First-principles data

Within DFT-r2SCAN, Ag4Au3In [C2/m, monoclinic] is found to have a density of states at the Fermi level of 0.27 per eV per atom.

BaSrZnP2 [Cmc21, orthorhombic] was studied in r2SCAN+rVV10, where its E_hull equals 0.0 meV atom⁻¹, its cohesive energy equals 3.71 eV atom⁻¹ and its mass density equals 4.41 g/cm3.

wurtz-stannite AgCd2GaSe4 was studied in r2SCAN + SOC (remark: The undoped crystal's own electrons and holes change the coefficient by 10 μV/K or more up to 10¹⁸ per cm³ at 900 K, and the second set's often at heavier doping and lower temperature too. Those values hang on the gap, and on giving electrons and holes the same relaxation time. r2SCAN usually makes a gap too narrow. HSE06 gives these bands a gap of 1.46 eV), where its intrinsic a-axis thermopower at 600 K equals -708 μV/K, its intrinsic a-axis thermopower at 900 K equals -482 μV/K, its intrinsic Seebeck coefficient along the b axis at 600 K equals -568 μV/K, its intrinsic Seebeck coefficient along the b axis at 900 K equals -415 μV/K, its undoped c-axis Seebeck coefficient at 600 K equals -712 μV/K and its undoped c-axis Seebeck coefficient at 900 K equals -477 μV/K.

Within DFT-r2SCAN, Zr3Ni8Cu [R3m, rhombohedral] is found to have a closest Ni–Ni contact distance of 2.37 angstrom, a shortest Zr–Ni distance of 2.68 angstrom and a shortest Ni–Cu distance of 2.71 angstrom.

Within DFT-HSE06, Fe3Pt2Ni [C2/m, monoclinic] (P = 6 GPa) is found to have a total magnetic moment per atom of 1.86 μB per atom.

MnIrGa [P-62m, hexagonal] was studied in DFT-r2SCAN, where its plasma frequency equals 3.32 eV, its vF,rms equals 3.97 ×10⁵ m/s, its ρλ equals 18.2 ×10⁻¹⁶ Ω m², its minimum plasma energy ħω_p equals 2.46 eV, its maximum plasma energy ħω_p equals 3.68 eV and its ρλ along the most favorable axis equals 14.7 ×10⁻¹⁶ Ω m².

CaP2 [P21/c, monoclinic] was studied in DFT-r2SCAN, where its 3p orbital population per P atom (occupied states) equals 3.9 and its VBM-referenced center of mass of the occupied P 3p partial DOS equals -3.35 eV.

KGeF3 [P21/m, monoclinic] was studied in HISS, where its calculated energy gap equals 5.51 eV.